crystal & symmetry & case & functional & remark & result \\
\hline
ZrHfAmKO$_{6}$ & Cm & - & DFT-HSE06 & - & calculated band gap E$_{g}$ 3.3 eV \\
Cu$_{2}$Te$_{3}$ & C2/m & (112)-oriented surface & r2SCAN+rVV10 & - & E$_{surf}$ 0.4 J/m^2 \\
AuCuRh$_{2}$Mg$_{4}$ & R-3m & - & DFT-r2SCAN & - & 450 nm reflectance 55 %; 550 nm reflectance 53 %; 633 nm reflectance 64 %; 650 nm reflectance 66 % \\
BaHo2ZnO5 & Pnma & - & DFT-r2SCAN & - & modulus of elasticity in shear 71.4 GPa; Young's modulus of elasticity 184 GPa; lateral contraction ratio ν 0.29; calculated density 8.31 g/cm^3; modulus of hydrostatic compression 143 GPa; Ranganathan–Ostoja-Starzewski anisotropy index 0.63 \\
Mg2Si & Fm-3m & -2.4% uniaxial strain along [001] & DFT-r2SCAN & - & ΔE vs. the undeformed cell 4.757 meV atom⁻¹; uniaxial stress (tension positive) -3.023 GPa \\
RuSi & Immm & - & DFT-r2SCAN & metallic, and in good metals electrons carry most of the heat & electronic thermal conductivity LσT at 300 K (Wiedemann–Franz) 37 W/(m K); B/G 2.09; compressional wave velocity 7.04 km s⁻¹; v$_{t}$ 3.80 km s⁻¹; average elastic wave velocity v$_{m}$ 4.24 km s⁻¹; Debye temperature (Θ$_{D}$) 534 K; theoretical minimum κ$_{L}$ 1.5 W/(m K) \\
SrBi2Ta2O9 & Cmc21 & - & r2SCAN+rVV10 & - & n(O 2p) per atom summed over filled states 5.0; occupied O 2p band center relative to the valence band maximum -2.34 eV \\
PaAgCsTe$_{3}$ & P2$_{1}$/m & - & r2SCAN+rVV10 & - & minimum Ag–Te interatomic distance 2.85 Å; minimum Pa–Te interatomic distance 3.01 Å; minimum Cs–Te interatomic distance 3.79 Å \\
AgSeO3 & #11 & - & EV93 & doubtful & effective mass of electrons 4.61 m₀ \\
CuTlTeSe$_{3}$ & Cmcm & - & r2SCAN+rVV10 & - & average Bader volume of Tl 28.3 Å3; average Bader volume of Cu 13.6 Å3; average Bader volume of Te 22.9 Å3; average Bader volume of Se 27.4 Å3 \\
CuPtNbMg & F-43m & - & DFT-r2SCAN & - & interband imaginary permittivity ε″ at 0.5 eV 25; interband imaginary permittivity ε″ at 0.75 eV 32; interband imaginary permittivity ε″ at 1 eV 39; interband imaginary permittivity ε″ at 1.25 eV 62; interband imaginary permittivity ε″ at 1.5 eV 49; interband imaginary permittivity ε″ at 2 eV 23 \\
Cu$_{2}$CdSiTe$_{4}$(001) (I-42m) on Te(10-10) (P3$_{1}$21) & - & - & r2SCAN+rVV10 & - & work of separation (WoS) 0.40 J/m^2; shortest nearest-neighbour distance across the interface 2.54 Å; interfacial dipole 0.24 eV \\
AsO$_{2}$ & P-1 & calculated at 600 K & r2SCAN+rVV10 & - & median v$_{g}$ of heat-carrying phonons along the direction of lowest κ 1.4 km s⁻¹; median relaxation time of heat-carrying phonons along the lowest-κ direction 8.5 ps \\
Pu$_{2}$NpRb$_{2}$Se$_{6}$ & C2/m & - & r2SCAN+rVV10 & - & minimum Np–Se interatomic distance 2.84 Å; minimum Pu–Se interatomic distance 2.92 Å; minimum Rb–Se interatomic distance 3.45 Å \\
Li$_{4}$O$_{3}$H$_{3}$Cl & P2$_{1}$/m & - & r2SCAN+rVV10 & - & cell volume per atom 11 A^3/atom \\
Zn2InGaO5 & Cm & - & DFT-r2SCAN & - & hull distance 29 meV atom⁻¹; cohesive energy of the solid 4.30 eV atom⁻¹; calculated density 6.20 g/cm^3 \\